With PBE, we obtain for Sn₂GeSi₇ [Cm] a unit cell volume of 467.9 Å³, a number of formula units Z of 2 and a volume per atom of 23.39 Å³. Calculations on NaTl-type LiZn [Fd-3m] with r²SCAN yield a unit cell volume (16 atoms) of 226.4 Å³. With PBEsol, we obtain for Ga₅PAs₄ [R3m] a unit cell volume (hexagonal axes) of 663.7 Å³ and a number of formula units Z of 3. Calculations on SmScSi [I4/mmm] with r²SCAN yield a unit cell volume of 285.4 Å³ and a number of atoms in the cell of 12. With LAK, we obtain for ScInO₃ [R3c] a unit cell volume (hexagonal axes) of 378.5 Å³ and a number of formula units Z of 6. Calculations on TbZrVO6 [P-1] with r²SCAN yield a unit cell volume (Z = 4) of 422.6 Å³. Calculations on NiOsIr [Imm2] with r²SCAN yield a unit cell volume of 77.70 Å³ and a number of formula units Z of 2. With PET-OMat-S (machine-learned potential), we obtain for SrLaFe₂O₆ [R32] a unit cell volume (hexagonal axes, 30 atoms) of 363.9 Å³.